Calculated properties

## cubic ordered ZnSe0.75S0.25 (P-43m)
GW (G0W0 from r²SCAN) results
computed band-gap energy: 2.89 eV